γ-AgMgSb
functional: LDA
density of states within about 0.2 eV of the Fermi level: 0.159 states/eV per atom
mean Fermi velocity: 7.298 10⁵ m/s

barium yttrium arsenide (BaYAs) in I4/mmm, biaxially strained by -2% in the (110) plane
functional: rSCAN
density of states within about 0.2 eV of the Fermi level: 0.894 states/eV per atom

AgSn intermetallic in P-3m1
functional: r2SCAN
density of states within about 0.2 eV of the Fermi level: 0.426 states/eV per atom

NbRu2Ta intermetallic in Fm-3m
functional: WC
density of states within about 0.2 eV of the Fermi level: 1.565 states/eV per atom
mean Fermi velocity: 3.008 10⁵ m/s

B2 AlCo, under 6 GPa
functional: LDA
density of states within about 0.2 eV of the Fermi level: 0.366 states/eV per atom
mean Fermi velocity: 3.182 10⁵ m/s

LaTi3Si4 in Pm, -1.2% biaxial strain in the (010) plane
functional: revTPSS
density of states within about 0.2 eV of the Fermi level: 0.567 states/eV per atom

CdIn intermetallic in Fd-3m
functional: LDA (VWN)
density of states within about 0.2 eV of the Fermi level: 0.411 states/eV per atom
mean Fermi velocity: 11.61 10⁵ m/s

cubic Laves phase HfZn2, biaxially strained by +0.8% in the (001) plane
functional: PBE
density of states within about 0.2 eV of the Fermi level: 1.123 states/eV per atom

C15 Al2Sc
functional: PBEsol
density of states within about 0.2 eV of the Fermi level: 0.606 states/eV per atom
shear modulus (Hill average): 73.60 GPa
Young's modulus (Hill average): 174.6 GPa
elastic constant C11: 199.3 GPa
elastic constant C12: 39.45 GPa
elastic constant C44: 69.65 GPa

C15 LaNi2 in Fd-3m
functional: PBE
density of states within about 0.2 eV of the Fermi level: 0.589 states/eV per atom

B1 CNb, biaxially strained by -1.6% in the (001) plane
functional: PBE+SOC
density of states within about 0.2 eV of the Fermi level: 0.349 states/eV per atom
mean Fermi velocity: 8.293 10⁵ m/s

AlB2-type NbB2 in P6/mmm
functional: r2SCAN
density of states within about 0.2 eV of the Fermi level: 0.323 states/eV per atom
mean Fermi velocity: 8.588 10⁵ m/s
Drude plasma energy (mean over directions): 8.633 eV
Drude plasma energy (in the basal plane): 8.504 eV
Drude plasma energy (along c): 8.887 eV
resistivity times mean free path, ρλ (mean over directions): 6.025 10⁻¹⁶ Ω m²

antiperovskite Sc3AlC in Pm-3m
functional: optB88-vdW
remark: doubtful
density of states within about 0.2 eV of the Fermi level: 0.189 states/eV per atom

RhAl3 intermetallic in Pm-3m, (111) facet, 8.9 Å thick layer
functional: PBEsol
density of states within about 0.2 eV of the Fermi level: 0.396 states/eV per atom

Ti2InB in P63/mmc
functional: LDA (VWN)
density of states within about 0.2 eV of the Fermi level: 0.629 states/eV per atom

TaGa3 in I4/mmm
functional: PBE
density of states within about 0.2 eV of the Fermi level: 0.189 states/eV per atom

titanium ruthenium germanide (TiRuGe) in P4/nmm
functional: r2SCAN
density of states within about 0.2 eV of the Fermi level: 0.386 states/eV per atom
shear modulus (Hill average): 58.82 GPa
Young's modulus (Hill average): 155.6 GPa
elastic constant C11: 216.8 GPa
elastic constant C12: 98.21 GPa
elastic constant C13: 107.1 GPa

BaZn intermetallic in Pm-3m, at the lattice parameters of BaHg
functional: PBEsol
density of states within about 0.2 eV of the Fermi level: 0.774 states/eV per atom
mean Fermi velocity: 6.036 10⁵ m/s

rhombohedral B2Mo, (0001) in-plane biaxial strain of +1.5%, no out-of-plane cell relaxation
functional: PBE
density of states within about 0.2 eV of the Fermi level: 0.316 states/eV per atom

Heusler Pd2SnY
functional: WC
density of states within about 0.2 eV of the Fermi level: 0.509 states/eV per atom
mean Fermi velocity: 5.084 10⁵ m/s

B2 AgMg in Pm-3m, biaxially strained by +1.6% in the (110) plane
functional: PBE
density of states within about 0.2 eV of the Fermi level: 0.290 states/eV per atom
mean Fermi velocity: 12.62 10⁵ m/s
Drude plasma energy (mean over directions): 8.366 eV
resistivity times mean free path, ρλ (mean over directions): 9.347 10⁻¹⁶ Ω m²
mean in-plane stress, positive in tension: 1.881 GPa

LuHg in Pm-3m, on the lattice of LuAu
functional: PBE
density of states within about 0.2 eV of the Fermi level: 0.713 states/eV per atom
mean Fermi velocity: 5.025 10⁵ m/s

CNNbW in P3m1
functional: WC
density of states within about 0.2 eV of the Fermi level: 0.248 states/eV per atom
mean Fermi velocity: 3.917 10⁵ m/s

Cu3Au-type Ir3Nb, at the lattice parameters of HfIr3
functional: revPBE
density of states within about 0.2 eV of the Fermi level: 0.435 states/eV per atom
mean Fermi velocity: 5.664 10⁵ m/s